Calculations on orthorhombic InAl$_{5}$NAs$_{5}$ [Pmm2, No. 25] with hybrid DFT (HSE06) yield a m$_{e}$* of 0.20 mₑ. Calculations on monoclinic BaTiGeO$_{5}$ [C2/c, No. 15] with hybrid DFT (HSE06) yield an optical dielectric constant of 4.13, an optical index n of 2.03, a birefringence δ of 0.187, a below-gap reflectance of 0.116 and an α$_{el}$ of 13.3 Å³ per formula unit. Calculations on amorphous Zr36Hf35Al29 oxide with r2SCAN+rVV10 (remark: a learned potential made the glass) yield a material density of 6.53 g/cm^3. With r2SCAN+rVV10, we obtain for orthorhombic La$_{5}$Sn$_{2}$Se$_{2}$ [Cmce, No. 64] a ħω_p of 1.82 eV, a root mean square (RMS) electron velocity on the Fermi surface of 2.48 ×10⁵ m/s, a resistivity–mean free path product (ρλ) of 39.9 ×10⁻¹⁶ Ω m², a minimum plasma frequency of 1.32 eV, a largest principal plasma frequency of 2.17 eV and a ρλ product along the best axis of 28.8 ×10⁻¹⁶ Ω m². With r2SCAN+rVV10, we obtain for Pm-3m NdZn(110) on Pbcn MgNb2O6(010) (remark: this method failed a lab check: work of separation) a work of separation W$_{sep}$ of 1.90 J m-2. With DFT (r2SCAN), we obtain for tetragonal Mg$_{2}$RhPt [P4/mmm, No. 123] an electronic density of states at the Fermi level N(E$_{F}$) of 0.30 per eV per atom. Calculations on tetragonal BaPtZn$_{2}$P [I4mm, No. 107] with DFT (r2SCAN) yield an optical reflectivity R at 450 nm of 45 %, an optical reflectivity R at 550 nm of 39 %, an optical reflectivity R at 633 nm of 39 % and an optical reflectivity R at 650 nm of 41 %. Calculations on Mg3Pd4Ag [R-3m] with DFT (r2SCAN) yield a volume-specific absorption cross-section σ$_{abs}$/V of a small sphere in H₂O (400–700 nm) of 28 μm²/μm³ and a volume-specific absorption cross-section σ$_{abs}$/V of a small sphere in H₂O (700–1350 nm) of 4.8 μm²/μm³. With DFT (r2SCAN), we obtain for rhombohedral RaMg$_{2}$(AsO$_{4}$)$_{2}$ [R$\bar{3}$, No. 148] a cell volume per atom of 13.5 Å3/atom. With rVV10, we obtain for trigonal ZrMoSe$_{3}$Te [P3m1, No. 156] a heat of formation of -0.74 eV atom⁻¹. With DFT (r2SCAN), we obtain for SrAuGe [P-6m2] a ρλ figure of merit along the worst transport axis of 18.1 ×10⁻¹⁶ Ω m². With DFT (r2SCAN), we obtain for MnSn2Sb3Te2 [R-3m] an E$_{p}$,mid/E$_{p}$,max of the three principal plasma energies of 1, a solar absorptance of a flat surface of 27 %, a luminous transmittance in daylight (10 nm film) of 10 %, a plasmonic quality factor −ε$_{1}$/ε$_{2}$ at 633 nm of 0.55, an optical reflectivity at a wavelength of 633 nm of 75 % and a reflectance difference between polarizations at 633 nm of 5 points. Calculations on monoclinic ScTaS$_{4}$ [C2/m, No. 12] with r2SCAN+rVV10 yield a hole eff. mass (3° from bc-plane normal) of 0.32 mₑ, a hole effective mass along the b axis of 1.1 mₑ and a m$_{h}$ at 3° to [001] of 1.7 mₑ. Calculations on Zr$_{2}$Se (010) (Pnnm)/Al (111) (Fm$\bar{3}$m), fit 2 with r2SCAN+rVV10 yield a work of separation W$_{sep}$ of 2.26 J m-2, a minimum interfacial distance of 2.63 Å and a contact potential difference (CPD) of -0.465 eV. With r2SCAN+rVV10 with HSE06 band edges, we obtain for substitutional Zr on the Y site (Zr$_\text{Y}$) in tetragonal YAgTe$_{2}$ [P$\bar{4}$2$_{1}$m, No. 113] (at the chemical potential limit most favorable to the defect) a formation energy at the VBM for charge state +1 of 0.23 eV, a formation energy at the VBM for charge state 0 of 1.00 eV and a formation energy at the VBM for charge state -1 of 2.38 eV. With r2SCAN+U, we obtain for trigonal LiCaNiF$_{6}$ [P$\bar{3}$1c, No. 163] a C$_{11}$ of 111 GPa, a C$_{12}$ of 48.9 GPa, a C$_{13}$ of 54.8 GPa, a C$_{33}$ of 99.6 GPa, a C$_{44}$ of 48.3 GPa and a C$_{15}$ of 16.1 GPa. With EAM (force field), we obtain for TaCoNiPt [F-43m] a cell volume per atom of 13.4 Å3/atom. Calculations on tetragonal Pd$_{3}$Au$_{4}$Bi [I4/mmm, No. 139] with DFT (r2SCAN) yield a Re(ε) at 633 nm of -9.4 and an imaginary permittivity ε″ at 633 nm of 20. With DFT (r2SCAN), we obtain for monoclinic BaPd$_{3}$Au$_{9}$ [C2/m, No. 12] a Ba 5d projected DOS at the Fermi level (states/eV per Ba atom) of 0.24, a Pd 4d projected DOS at the Fermi level (states/eV per Pd atom) of 0.32 and an Au 5d projected DOS at the Fermi level (states/eV per Au atom) of 0.091. Calculations on TaN (10$\bar{1}$0) (P$\bar{6}$m2)/TiNiSn (100) (F$\bar{4}$3m) with r2SCAN+rVV10 with HSE06 band edges (remark: this method failed a lab check: a barrier's change between two metals on one substrate) yield a φ$_{Bn}$ of 0.233 eV and a φ$_{Bp}$ of 0.362 eV. Calculations on Ba3Ag4Zn4 [Immm] with DFT (r2SCAN) yield a shear modulus of 8.9 GPa, an elastic modulus of 24.7 GPa, a negative ratio of transverse to axial strain of 0.40, a D$_{calc}$ of 6.30 g/cm^3, a K of 38.3 GPa and an elastic anisotropy (universal index) of 0.77. With r2SCAN+rVV10, we obtain for tetragonal BaMn$_{2}$Bi$_{2}$ [I4/mmm, No. 139] a cell volume per atom of 29.3 Å3/atom. Calculations on NiPd5GeSi2 [Amm2] with MACE-MPA-0 (machine-learned potential) yield a minimum optical phonon frequency ω$_{min}$ at the Γ point (imaginary modes negative) of 56.31 cm-1. With r2SCAN+rVV10, we obtain for TaRu (101) (P4/mmm)/InSb (100) (F$\bar{4}$3m) a minimum interfacial distance of 2.61 Å and a dipole-induced potential shift at the interface of 0.327 eV. With an optimally tuned hybrid (PBE-based, with a spin-orbit correction), we obtain for tetragonal CaWO$_{4}$ [I4$_{1}$/a, No. 88] a min. direct gap minus E$_{g}$ (optimally tuned hybrid DFT) of 0.00 eV. With DFT (PBEsol), we obtain for monoclinic ordered BaSn$_{0.5}$Ge$_{0.5}$O$_{3}$ [P2$_{1}$, No. 4] a m$_{e}$* of 0.43 mₑ. Calculations on monoclinic FrAgCu$_{2}$Se$_{2}$ [C2/m, No. 12] (-2% isotropic strain within the (010) plane) with DFT (PBEsol) (remark: without LO-TO splitting) yield a highest optical phonon frequency at Γ of 332 cm-1. With r2SCAN+rVV10, we obtain for tetragonal Zn$_{2}$Ga$_{2}$Te$_{3}$ [I4$_{1}$/amd, No. 141] a cell volume per atom of 28.0 Å3/atom. With r2SCAN+rVV10, we obtain for rhombohedral Ag$_{3}$BiTe$_{3}$ [R$\bar{3}$, No. 148] a mean Ag on-site force constant of 43 N/m, a mean Bi on-site force constant of 63 N/m and a mean Te on-site force constant of 77 N/m. With DFT (r2SCAN), we obtain for tetragonal Ti$_{2}$W$_{2}$Ru [I4/mmm, No. 139] a D(E) averaged from about 0.2 eV below to about 0.2 eV above E$_{F}$ of 0.570 states/eV per atom. With DFT (PBEsol), we obtain for tetragonal Ca$_{2}$PdH$_{4}$ [I4/mmm, No. 139] a cell volume per atom of 11.9 Å3/atom. With DFT (r2SCAN), we obtain for monoclinic BiCu(PO$_{4}$)$_{2}$ [P2$_{1}$/m, No. 11] a band-gap shift per unit pressure of 4.6 meV/GPa, a calculated bandgap volume deformation potential α$_{V}$ of -0.08 eV, a calculated direct-gap volume deformation potential a$_{V}$ of 0.20 eV, a d(log moment)/d(log volume) of 0.99 and a K of 18.1 GPa.